* Cs4ErY3Se8 [R-3m]: r2SCAN+rVV10 shifted to the HSE06 gap long-wavelength refractive index 2.27, high-frequency dielectric constant 5.18, real part of the complex refractive index at 589 nm 2.42, long-wavelength birefringence 0.061, optical birefringence at 589 nm 0.087, absorption threshold for vertical transitions at α = 1 μm⁻¹ 3.34 eV
* monoclinic C2 La1 Li1 N4 [P21/m, #11]: r2SCAN shifted to the HSE06 gap long-wavelength refractive index 2.04, high-frequency dielectric constant 4.15, real part of the complex refractive index at 589 nm 2.10, long-wavelength birefringence 0.447, optical birefringence at 589 nm 0.496, Abbe's number 24
* orthorhombic S3 Sr1 Te1 [Pnma, #62]: r2SCAN+rVV10 shifted to the HSE06 gap long-wavelength refractive index 2.55, high-frequency dielectric constant 6.51, real part of the complex refractive index at 589 nm 2.78, long-wavelength birefringence 0.186, optical birefringence at 589 nm 0.251, absorption threshold for vertical transitions at α = 1 μm⁻¹ 2.99 eV
* orthorhombic Lu4 O4 Se3 [Amm2, #38]: r2SCAN shifted to the HSE06 gap long-wavelength refractive index 2.81, high-frequency dielectric constant 7.89, real part of the complex refractive index at 589 nm 3.69, long-wavelength birefringence 1.360, optical birefringence at 589 nm 3.101, absorption threshold for vertical transitions at α = 1 μm⁻¹ 2.26 eV
* monoclinic Cl8 O2 Se2 Sn1 [C2/c, #15]: r2SCAN+rVV10 shifted to the HSE06 gap long-wavelength refractive index 1.90, high-frequency dielectric constant 3.60, real part of the complex refractive index at 589 nm 1.95, long-wavelength birefringence 0.123, optical birefringence at 589 nm 0.143, Abbe's number 21
* orthorhombic Ca1 Mn1 O1 Se1 [Pnma, #62]: r2SCAN shifted to the HSE06 gap long-wavelength refractive index 2.22, high-frequency dielectric constant 4.92, real part of the complex refractive index at 589 nm 2.34, long-wavelength birefringence 0.101, optical birefringence at 589 nm 0.142, Abbe's number 13
* monoclinic Cd1 Cl2 Hg1 P1 [C2/m, #12]: r2SCAN+rVV10 shifted to the HSE06 gap long-wavelength refractive index 2.35, high-frequency dielectric constant 5.52, real part of the complex refractive index at 589 nm 2.48, long-wavelength birefringence 0.169, optical birefringence at 589 nm 0.224, Abbe's number 13
* monoclinic Br6 Ce1 Sb1 [C2/m, #12]: r2SCAN+rVV10 shifted to the HSE06 gap long-wavelength refractive index 2.00, high-frequency dielectric constant 3.99, real part of the complex refractive index at 589 nm 2.05, long-wavelength birefringence 0.096, optical birefringence at 589 nm 0.114, Abbe's number 24
* trigonal Br9 Cs3 Mn2 Pb1 [P-3m1, #164]: r2SCAN+U+rVV10 shifted to the HSE06 gap long-wavelength refractive index 1.94, high-frequency dielectric constant 3.76, real part of the complex refractive index at 589 nm 2.01, long-wavelength birefringence 0.005, optical birefringence at 589 nm 0.005, Abbe's number 19
* rhombohedral Ca1 Cl6 Cs4 [R-3c, #167]: r2SCAN+rVV10 shifted to the HSE06 gap long-wavelength refractive index 1.62, high-frequency dielectric constant 2.62, real part of the complex refractive index at 589 nm 1.64, long-wavelength birefringence 0.009, optical birefringence at 589 nm 0.010, Abbe's number 49
* BiAsTe3 [P21/m]: r2SCAN+rVV10 shifted to the HSE06 gap long-wavelength refractive index 5.01, high-frequency dielectric constant 25.1, real part of the complex refractive index at 589 nm 5.40, long-wavelength birefringence 0.728, optical birefringence at 589 nm 1.497, absorption threshold for vertical transitions at α = 1 μm⁻¹ 1.17 eV
* monoclinic Mg2 O8 V3 [C2/m, #12]: r2SCAN+U shifted to the HSE06 gap long-wavelength refractive index 2.18, high-frequency dielectric constant 4.77, real part of the complex refractive index at 589 nm 2.30, long-wavelength birefringence 0.353, optical birefringence at 589 nm 0.446, absorption threshold for vertical transitions at α = 1 μm⁻¹ 2.67 eV